At the EAM (force field) level, Ta5Au3 in P4/mmm (remark: doubtful: it relaxed to a cell whose proportions differ from the given one's by over 8%) shows a volume of the unit cell (8 atoms) of 142.5 Å³.
According to PET-MAD-S 1.6 (machine-learned potential), Pb2SeS3 in Fmm2 has a volume of the unit cell of 596.3 Å³ and a number of formula units Z of 4.
According to r2SCAN+rVV10, HgGeTe in Pnma has a volume of the unit cell (12 atoms) of 362.0 Å³.
According to r2SCAN, La2Pt3AuZn4 in P-4m2 has a volume of the unit cell (Z = 1) of 195.8 Å³.
According to HSE06, MnPdPt4 in C2/m (remark: not the ground state; doubtful) has a volume of the unit cell of 182.0 Å³ and a number of formula units Z of 2.
At the SevenNet-l3i5 (machine-learned potential) level, rock-salt SiC in Fm-3m shows a volume of the unit cell (8 atoms) of 66.50 Å³ and a volume per atom of 8.313 Å³.
At the r2SCAN level, SrZn2InGa in Imm2 shows a volume of the unit cell of 218.8 Å³, a number of formula units Z of 2 and a volume per atom of 21.88 Å³.
According to PBEsol+D3(BJ), Sr2AuP in Fm-3m has a volume of the unit cell (Z = 4) of 388.8 Å³.
According to r2SCAN, YZr5C2N in P3m1 has a volume of the unit cell of 159.5 Å³, a number of formula units Z of 1 and a volume per atom of 17.72 Å³.
According to MACE-MPA-0+D3(BJ) (machine-learned potential), In4Se3S in P3m1 has a volume of the unit cell of 235.8 Å³ and a number of formula units Z of 1.
According to PET-MAD-S 1.6 (machine-learned potential), Sr2SnTe3 in C2/c has a volume of the unit cell (24 atoms) of 861.9 Å³.
At the r2SCAN+rVV10 level, MnTe in P-3m1 shows a volume of the unit cell of 119.8 Å³ and a number of formula units Z of 2.